First-principles data

| compound | space group | functional | result |
|---|---|---|---|
| tetragonal K2BiAlTe4 | I-42m, tetragonal | r2SCAN+rVV10 | average QTAIM charge of K 0.80 e; average QTAIM charge of Bi 0.74 e; average QTAIM charge of Al 1.96 e; average QTAIM charge of Te -1.08 e |
| La2Ag4ZnGa3 | P-4m2 | DFT (r2SCAN) | average QTAIM charge of La 1.58 e; average QTAIM charge of Ag -0.69 e; average QTAIM charge of Zn 0.00 e; average QTAIM charge of Ga -0.13 e |
| tetragonal La2PdGa12 | P4/nbm, tetragonal | DFT (r2SCAN) | average QTAIM charge of La 1.42 e; average QTAIM charge of Pd -0.96 e; average QTAIM charge of Ga -0.16 e |
| tetragonal Ta4NbGeB2 | I4/mcm, tetragonal | DFT (r2SCAN) | average QTAIM charge of Ta 0.94 e; average QTAIM charge of Nb 0.63 e; average QTAIM charge of Ge -1.52 e; average QTAIM charge of B -1.44 e |
| CrP4 | C2/c | DFT (r2SCAN) | average QTAIM charge of Cr 0.97 e; average QTAIM charge of P -0.24 e |
| hexagonal Ti6IrSe2 | P-62m, hexagonal | DFT (r2SCAN) | average QTAIM charge of Ti 1.04 e; average QTAIM charge of Ir -2.77 e; average QTAIM charge of Se -1.73 e |
| cubic indium monotelluride | Fm-3m, cubic | r2SCAN+rVV10 | average QTAIM charge of In 0.67 e; average QTAIM charge of Te -0.67 e |
| monoclinic CaCrF5 | P21/c, monoclinic | r2SCAN+U | average QTAIM charge of Ca 1.71 e; average QTAIM charge of Cr 2.08 e; average QTAIM charge of F -0.76 e |
| Na2TbWO4(PO4) | Ibca | DFT (r2SCAN) | average QTAIM charge of Na 0.91 e; average QTAIM charge of Tb 2.29 e; average QTAIM charge of W 2.94 e; average QTAIM charge of P 3.88 e; average QTAIM charge of O -1.37 e |
| triclinic CoV3(PO4)6 | P1, triclinic | r2SCAN+U | average QTAIM charge of Co 1.96 e; average QTAIM charge of V 2.51 e; average QTAIM charge of P 3.90 e; average QTAIM charge of O -1.37 e |
| tetragonal Sc2Bi | P4/nmm, tetragonal | DFT (r2SCAN) | average QTAIM charge of Sc 1.01 e; average QTAIM charge of Bi -2.01 e |
| orthorhombic CeTh3N4 | Cmmm, orthorhombic | DFT (r2SCAN) | average QTAIM charge of Ce 1.59 e; average QTAIM charge of Th 2.01 e; average QTAIM charge of N -1.91 e |
| orthorhombic SrIn2NpF8 | Pmmm, orthorhombic | r2SCAN+U | average QTAIM charge of Sr 1.73 e; average QTAIM charge of In 0.94 e; average QTAIM charge of Np 2.82 e; average QTAIM charge of F -0.81 e |
| cubic MgNi4In | F-43m, cubic | DFT (r2SCAN) | average QTAIM charge of Mg 1.63 e; average QTAIM charge of Ni -0.48 e; average QTAIM charge of In 0.30 e |
| C8H10CdClN5O2S2 | P21 | r2SCAN+rVV10 | average QTAIM charge of Cd 1.29 e; average QTAIM charge of C 0.58 e; average QTAIM charge of O -1.27 e; average QTAIM charge of N -1.27 e; average QTAIM charge of H 0.31 e; average QTAIM charge of S 0.27 e |
| cubic Th6CCl15 | Im-3m, cubic | r2SCAN+rVV10 | average QTAIM charge of Th 2.16 e; average QTAIM charge of C -2.37 e; average QTAIM charge of Cl -0.71 e |
| rhombohedral BiSbSeBr | R-3m, rhombohedral | r2SCAN+rVV10 | average QTAIM charge of Bi 1.21 e; average QTAIM charge of Sb 0.04 e; average QTAIM charge of Se -0.68 e; average QTAIM charge of Br -0.57 e |
| monoclinic AgAu5In | C2/c, monoclinic | DFT (r2SCAN) | average QTAIM charge of Ag 0.25 e; average QTAIM charge of Au -0.23 e; average QTAIM charge of In 0.89 e |
| monoclinic Mg2ZrNbN4 | P2/m, monoclinic | DFT (r2SCAN) | average QTAIM charge of Mg 1.73 e; average QTAIM charge of Zr 2.24 e; average QTAIM charge of Nb 2.18 e; average QTAIM charge of N -1.97 e |
| tetragonal CsBrCl | I4/mmm, tetragonal | r2SCAN+rVV10 | average QTAIM charge of Cs 0.86 e; average QTAIM charge of Br -0.16 e; average QTAIM charge of Cl -0.70 e |
| YNbPt6 | P4/mmm | DFT (r2SCAN) | average QTAIM charge of Y 1.81 e; average QTAIM charge of Nb 1.75 e; average QTAIM charge of Pt -0.59 e |
| monoclinic U(C2O4)2·2H2O | C2/c, monoclinic | r2SCAN+rVV10 | average QTAIM charge of U 2.80 e; average QTAIM charge of H 0.64 e; average QTAIM charge of C 1.75 e; average QTAIM charge of O -1.24 e |
| LaPdCuP2 | I-4m2 | DFT (r2SCAN) | average QTAIM charge of La 1.58 e; average QTAIM charge of Pd -0.34 e; average QTAIM charge of Cu 0.23 e; average QTAIM charge of P -0.73 e |
| Nb9WO25 | C2 | r2SCAN+U | average QTAIM charge of Nb 2.87 e; average QTAIM charge of W 3.06 e; average QTAIM charge of O -1.15 e |
| orthorhombic Bi2FeF11 | Ibam, orthorhombic | r2SCAN+U | average QTAIM charge of Bi 2.64 e; average QTAIM charge of Fe 2.17 e; average QTAIM charge of F -0.68 e |
| tetragonal MnPd12In3 | P4/mmm, tetragonal | DFT (r2SCAN) | average QTAIM charge of Mn 0.97 e; average QTAIM charge of Pd -0.29 e; average QTAIM charge of In 0.85 e |
| tetragonal La2Pd2In | P4/mbm, tetragonal | DFT (r2SCAN) | average QTAIM charge of La 1.43 e; average QTAIM charge of Pd -1.18 e; average QTAIM charge of In -0.51 e |
| triclinic V2O3F3 | P1, triclinic | r2SCAN+U | average QTAIM charge of V 2.34 e; average QTAIM charge of O -0.86 e; average QTAIM charge of F -0.70 e |
| orthorhombic Nb3Ru4Sn | Pmma, orthorhombic | DFT (r2SCAN) | average QTAIM charge of Nb 1.18 e; average QTAIM charge of Ru -0.97 e; average QTAIM charge of Sn 0.33 e |
| triclinic C16H22ORu | P-1, triclinic | r2SCAN+rVV10 | average QTAIM charge of Ru 0.80 e; average QTAIM charge of H 0.02 e; average QTAIM charge of C 0.00 e; average QTAIM charge of O -1.22 e |
| orthorhombic K3AgTe4 | Immm, orthorhombic | r2SCAN+rVV10 | average QTAIM charge of K 0.80 e; average QTAIM charge of Ag 0.11 e; average QTAIM charge of Te -0.63 e |
| monoclinic Ba2YBiO6 | C2/m, monoclinic | DFT (r2SCAN) | average QTAIM charge of Ba 1.59 e; average QTAIM charge of Y 2.21 e; average QTAIM charge of Bi 2.61 e; average QTAIM charge of O -1.33 e |